Calculated properties

YVO3 (P63cm) (temp. 600 K) was studied in r²SCAN+U, where its 50% thermal conductivity accumulation frequency equals 74 1/cm and its 90% thermal conductivity accumulation frequency equals 168 1/cm.
PtSn4 (Ccce) (temp. 300 K) was studied in r2SCAN meta-GGA, where its 50% thermal conductivity accumulation frequency equals 30 1/cm and its 90% thermal conductivity accumulation frequency equals 96 1/cm.
Ga2TeSeS (Cc) (at 300 K) was studied in r²SCAN+rVV10, where its 50% thermal conductivity accumulation frequency equals 36 1/cm and its 90% thermal conductivity accumulation frequency equals 72 1/cm.
Within r2SCAN meta-GGA, PbGa2O4 (Ama2) (temp. 300 K) is found to have a 50% thermal conductivity accumulation frequency of 47 1/cm and a 90% thermal conductivity accumulation frequency of 279 1/cm.
Within r2SCAN meta-GGA, palladium diarsenide (C2/c) (temp. 300 K) is found to have a 50% thermal conductivity accumulation frequency of 51 1/cm and a 90% thermal conductivity accumulation frequency of 133 1/cm.
Within r2SCAN meta-GGA, Sr2O(CN2) (R-3m) (temp. 300 K) is found to have a 50% thermal conductivity accumulation frequency of 61 1/cm and a 90% thermal conductivity accumulation frequency of 158 1/cm.
Within r2SCAN meta-GGA, TaMnIrAl (F-43m) (at 600 K) is found to have a 50% thermal conductivity accumulation frequency of 87 1/cm and a 90% thermal conductivity accumulation frequency of 141 1/cm.
CrTiWO6 (P42nm) (temp. 600 K) was studied in r²SCAN+U, where its 50% thermal conductivity accumulation frequency equals 66 1/cm and its 90% thermal conductivity accumulation frequency equals 234 1/cm.
LaInPO (R-3m) (temp. 300 K) was studied in r2SCAN meta-GGA, where its 50% thermal conductivity accumulation frequency equals 44 1/cm and its 90% thermal conductivity accumulation frequency equals 109 1/cm.
inverse spinel nickel aluminate (P4122) (temp. 300 K) was studied in r²SCAN+U, where its 50% thermal conductivity accumulation frequency equals 92 1/cm and its 90% thermal conductivity accumulation frequency equals 166 1/cm.
Within r²SCAN+U, MnFeTi(PO4)3 (R3c) (temp. 300 K) is found to have a 50% thermal conductivity accumulation frequency of 58 1/cm and a 90% thermal conductivity accumulation frequency of 175 1/cm.
Within r2SCAN meta-GGA, Nb3Cr3C (Fd-3m) (at 300 K) is found to have a 50% thermal conductivity accumulation frequency of 82 1/cm and a 90% thermal conductivity accumulation frequency of 167 1/cm.